Simulation summary

calcium ferrite-type magnesium aluminate, F substitutional on O, site 4c at 0.09 0.25 0.57, in the growth that favours it most by r2SCAN with HSE06 band edges (remark: further charges may be stable) -> formation energy at the VBM for charge state +1 -3.64 eV, formation energy at the VBM for charge state -1 11.04 eV
InAlP2 in I-42d, no. 122, Mg substitutional on Al, in the growth that favours it most by r2SCAN with HSE06 band edges -> formation energy at the VBM for charge state +1 1.86 eV, formation energy at the VBM for charge state 0 1.53 eV, formation energy at the VBM for charge state -1 1.68 eV
K3Cd2SbO6 in C2/m, no. 12, Cd-on-K antisite defect, site 2a at 0 0 0, in the growth that favours it most by r2SCAN with HSE06 band edges (remark: further charges may be stable) -> formation energy at the VBM for charge state +1 -1.86 eV
hexagonal-diamond Ge in P63/mmc, interstitial Cu, in the growth that favours it most by r2SCAN with HSE06 band edges -> formation energy at the VBM for charge state +1 1.71 eV, formation energy at the VBM for charge state 0 2.09 eV, formation energy at the VBM for charge state -1 2.96 eV
CdGaPS in R3m, no. 160, Eu substitutional on Cd, in the growth that favours it most by r2SCAN with HSE06 band edges -> formation energy at the VBM for charge state +1 1.22 eV, formation energy at the VBM for charge state 0 1.77 eV
K2ThSeS2 in C2/m, no. 12, Se-on-S antisite defect, in the growth that favours it most by r2SCAN+rVV10 with HSE06 band edges -> formation energy at the VBM for charge state 0 0.02 eV
silver hexafluoroantimonate (AgSbF6) in Ia-3, no. 206, Ge substitutional on Sb, in the growth that favours it most by r2SCAN with HSE06 band edges (remark: further charges may be stable) -> formation energy at the VBM for charge state -1 1.66 eV
InGa7N8 in Cm, no. 8, interstitial N, in equilibrium with the phases into which the crystal would decompose by r2SCAN with HSE06 band edges -> formation energy at the VBM for charge state +2 1.83 eV, formation energy at the VBM for charge state 0 3.94 eV, formation energy at the VBM for charge state -1 6.38 eV
La(CO3)F in P-62m, Ca on La's site, in the growth that favours it most by r2SCAN with HSE06 band edges (remark: further charges may be stable; The perfect crystal gains by a distortion that a defect or a carrier set off in another calculation, so it is probably unstable at 0 K, and these numbers are for the undistorted form) -> formation energy at the VBM for charge state -1 2.66 eV
ScInO3 in R-3, no. 148, Mg substitutional on Sc, in the growth that favours it most by r2SCAN with HSE06 band edges -> formation energy at the VBM for charge state +2 1.28 eV, formation energy at the VBM for charge state 0 1.76 eV, formation energy at the VBM for charge state -1 2.77 eV
LiCaYBr6 in P-31c, no. 163, vacant Li site, in the growth that favours it most by r2SCAN+rVV10 with HSE06 band edges (remark: further charges may be stable) -> formation energy at the VBM for charge state +1 1.86 eV, formation energy at the VBM for charge state 0 1.60 eV, formation energy at the VBM for charge state -1 2.87 eV
Ba2GeTe2Se2 in P21/m, no. 11, H at an interstitial site, in the growth that favours it most by r2SCAN+rVV10 with HSE06 band edges (remark: further charges may be stable) -> formation energy at the VBM for charge state +1 0.83 eV, formation energy at the VBM for charge state -1 2.47 eV
BaSr4Au2O8 in I4/mmm, no. 139, vanadium substitutional on Sr, in the growth that favours it most by r2SCAN with HSE06 band edges -> formation energy at the VBM for charge state +3 2.62 eV, formation energy at the VBM for charge state +2 3.27 eV, formation energy at the VBM for charge state +1 3.75 eV, formation energy at the VBM for charge state 0 5.54 eV, formation energy at the VBM for charge state -2 11.37 eV, formation energy at the VBM for charge state -3 14.14 eV
zinc cyanamide (ZnCN2) in I-42d, no. 122, interstitial N, in equilibrium with the phases into which the crystal would decompose by r2SCAN with HSE06 band edges -> formation energy at the VBM for charge state +1 1.24 eV, formation energy at the VBM for charge state 0 4.00 eV, formation energy at the VBM for charge state -1 6.13 eV, formation energy at the VBM for charge state -2 9.72 eV, formation energy at the VBM for charge state -3 13.06 eV
ZnSn2O5 in Cmcm, no. 63, Sn-on-Zn antisite defect, in the growth that favours it most by r2SCAN with HSE06 band edges (remark: further charges may be stable) -> formation energy at the VBM for charge state +2 -4.63 eV, formation energy at the VBM for charge state +1 -1.98 eV
Mg6Se5S in C2/m, no. 12, F substitutional on S, in the growth that favours it most by r2SCAN with HSE06 band edges -> formation energy at the VBM for charge state +1 -1.04 eV, formation energy at the VBM for charge state 0 1.73 eV, formation energy at the VBM for charge state -1 5.05 eV